Calculated properties

DFT (PBEsol) predicts that As1 Bi1 La1 Ni2 (100) (P4/nmm) (t$_{film}$ = 6.6 Å) (remark: doubtful) has a density of states N(E) averaged over approximately E$_{F}$ ± 0.2 eV of 0.651 states/eV per atom.